With r²SCAN, we obtain for AgIrSc₂ in Fm3̄m a wavelength (dip in reflectance) of 460 nm and a reflectance (dip in reflectance) of 34 %. With r²SCAN, we obtain for AgLuSn in P6̄2m a wavelength (dip in reflectance) of 660 nm and a reflectance (dip in reflectance) of 48 %. Calculations on Ag₄CaMgZn₂ in R3̄m with r²SCAN yield a wavelength (dip in reflectance) of 440 nm and a reflectance (dip in reflectance) of 47 %. Calculations on InPd₂Y in P6₃/mmc with r²SCAN yield a wavelength (dip in reflectance) of 420 nm and a reflectance (dip in reflectance) of 37 %. Calculations on AuCuInPd in F4̄3m with r²SCAN yield a wavelength (dip in reflectance) of 440 nm and a reflectance (dip in reflectance) of 36 %. With r²SCAN, we obtain for V5Mn4Ru in P4/mmm a wavelength (dip in reflectance) of 490 nm and a reflectance (dip in reflectance) of 49 %. Calculations on Ba₃Bi₄Sc₂ in C2/m with r2SCAN+rVV10 yield a wavelength (dip in reflectance) of 480 nm and a reflectance (dip in reflectance) of 33 %. With r²SCAN, we obtain for Zr3C2N in C2/c a wavelength (dip in reflectance) of 630 nm and a reflectance (dip in reflectance) of 24 %. With r²SCAN, we obtain for Ag₂Ga₂Zn₇ in C2/m a wavelength (dip in reflectance) of 580 nm and a reflectance (dip in reflectance) of 74 %. Calculations on TiV₅W₄ in P4/mmm with r²SCAN yield a wavelength (dip in reflectance) of 410 nm and a reflectance (dip in reflectance) of 52 %. With r²SCAN, we obtain for BaGaSn in P3m1 a wavelength (dip in reflectance) of 530 nm and a reflectance (dip in reflectance) of 35 %. Calculations on NiPdZnGa in F-43m with r²SCAN yield a wavelength (dip in reflectance) of 570 nm and a reflectance (dip in reflectance) of 40 %. With r²SCAN, we obtain for Ba3Sr2Pt2 in C2/m a wavelength (dip in reflectance) of 440 nm and a reflectance (dip in reflectance) of 26 %. With r²SCAN, we obtain for Ni₂Zn₅ in P4/mbm a wavelength (dip in reflectance) of 660 nm and a reflectance (dip in reflectance) of 41 %.